DFT results

With PBEsol+DMFT, we obtain for rammelsbergite (NiAs2) (No. 58) a Sommerfeld parameter γ of 3.426 mJ/(mol K²).

Calculations on Sc5Nb2O12 (No. 12) (cell parameters taken from La5Nb2O12) with PBEsol+DMFT yield a Sommerfeld parameter γ of 6.19 mJ/(mol K²).

Calculations on Ti6O (No. 162) (under uniaxial strain of +2.4% in the [0001] direction) with PBEsol+DMFT yield a Sommerfeld parameter γ of 14.854 mJ/(mol K²).

With DFT (r2SCAN), we obtain for CaAu4ZnGa2 (No. 166) a distance to the convex hull of 74 meV/atom, an atomization energy per atom of 3.26 eV per atom, a DOS at the Fermi level of 0.29 per eV per atom, a γ_bare of 5.44 mJ/(mol K²), a mass density of 11.31 g/cc and an E_form (SOC) of -0.402 eV per atom.

With PBEsol+DMFT, we obtain for MnFe2Pt (No. 139) (cell parameters taken from MnFe2Ni) a Sommerfeld parameter γ of 30.900 mJ/(mol K²).

Calculations on Ba8Sb5S (No. 82) with r2SCAN+rVV10 yield a distance to the convex hull of 33 meV/atom, an atomization energy per atom of 3.93 eV per atom, a DOS at the Fermi level of 0.67 per eV per atom, a γ_bare of 22.1 mJ/(mol K²), a mass density of 5.25 g/cc and an E_form (SOC) of -1.450 eV per atom.

Calculations on LaY3Sb4 (No. 65) with r2SCAN+rVV10 yield a distance to the convex hull of 12 meV/atom, an atomization energy per atom of 4.98 eV per atom, a DOS at the Fermi level of 0.10 per eV per atom, a γ_bare of 1.92 mJ/(mol K²), a mass density of 6.00 g/cc and an E_form (SOC) of -1.424 eV per atom.

Calculations on Ag2CuPtO4 (No. 10) with DFT (r2SCAN) yield a constant-volume heat capacity (Cv, 50 K) of 48.0 J/(mol K), a constant-volume heat capacity (Cv, 100 K) of 84.8 J/(mol K), a constant-volume heat capacity (Cv, 200 K) of 131.2 J/(mol K), a constant-volume heat capacity (Cv, 298 K) of 158.4 J/(mol K), a constant-volume heat capacity (Cv, 600 K) of 186.4 J/(mol K) and a constant-volume heat capacity (Cv, 1000 K) of 194.4 J/(mol K).

Calculations on BiMnO3 (No. 62) with r2SCAN+U yield a constant-volume heat capacity (Cv, 50 K) of 22.5 J/(mol K), a constant-volume heat capacity (Cv, 100 K) of 49.5 J/(mol K), a constant-volume heat capacity (Cv, 200 K) of 87.0 J/(mol K), a constant-volume heat capacity (Cv, 298 K) of 104.0 J/(mol K), a constant-volume heat capacity (Cv, 600 K) of 119.0 J/(mol K) and a constant-volume heat capacity (Cv, 1000 K) of 122.5 J/(mol K).

Calculations on NiCu5Au6 (Immm) with DFT (r2SCAN) yield a distance to the convex hull of 23 meV/atom, an atomization energy per atom of 3.75 eV per atom, a DOS at the Fermi level of 0.33 per eV per atom, a γ_bare of 9.5 mJ/(mol K²), a mass density of 14.96 g/cc and an E_form (SOC) of -0.041 eV per atom.

With DFT (r2SCAN), we obtain for La2AgAu3Sn4 (P-4m2) a distance to the convex hull of 1 meV/atom, an atomization energy per atom of 4.03 eV per atom, a DOS at the Fermi level of 0.41 per eV per atom, a γ_bare of 9.5 mJ/(mol K²), a mass density of 9.85 g/cc and an E_form (SOC) of -0.635 eV per atom.

Calculations on Eu2Au3In4 (No. 189) with DFT (r2SCAN) yield a distance to the convex hull of 0.0 meV/atom, an atomization energy per atom of 3.35 eV per atom, a DOS at the Fermi level of 0.56 per eV per atom, a γ_bare of 11.79 mJ/(mol K²), a mass density of 10.22 g/cc and an E_form (SOC) of -0.673 eV per atom.